Simulation summary

## C16H12N2S in P-1
r2SCAN+rVV10 results
C 2p PDOS per atom integrated over occupied states: 2.8
band center ε_2p − E_VBM of occupied C states: -4.98 eV
H 1s PDOS per atom integrated over occupied states: 0.7
band center ε_1s − E_VBM of occupied H states: -5.63 eV
N 2p PDOS per atom integrated over occupied states: 3.5
band center ε_2p − E_VBM of occupied N states: -3.80 eV

## Ag2 Ba5 O1 Pd1 in Cmc2_1, orthorhombic
r2SCAN meta-GGA results
Ba 5p PDOS per atom integrated over occupied states: 5.9
centroid of the occupied Ba 5p PDOS (EF = 0): -14.20 eV
Pd 4d PDOS per atom integrated over occupied states: 9.7
centroid of the occupied Pd 4d PDOS (EF = 0): -2.90 eV
Ag 4d PDOS per atom integrated over occupied states: 9.9
centroid of the occupied Ag 4d PDOS (EF = 0): -4.85 eV

## MgZr6Zn2 in C2/m
r2SCAN meta-GGA results
Zr 4d PDOS per atom integrated over occupied states: 3.2
centroid of the occupied Zr 4d PDOS (EF = 0): -1.49 eV
Zn 3d PDOS per atom integrated over occupied states: 9.9
centroid of the occupied Zn 3d PDOS (EF = 0): -7.36 eV

## C2H14N2O16P4Sc2 in P2/c, monoclinic
r2SCAN+rVV10 results
C 2p PDOS per atom integrated over occupied states: 2.9
band center ε_2p − E_VBM of occupied C states: -4.76 eV
P 3p PDOS per atom integrated over occupied states: 1.1
band center ε_3p − E_VBM of occupied P states: -4.89 eV
O 2p PDOS per atom integrated over occupied states: 5.0
band center ε_2p − E_VBM of occupied O states: -2.65 eV